Calculated properties

We ran DFT-r2SCAN on Li2MnO2 (space group P-3m1) and found that its magnetic moment is 0.00 μB per formula unit.
We ran DFT-r2SCAN on AlSi4C4N (space group R3m) and found that its magnetic moment is 0.00 μB per formula unit.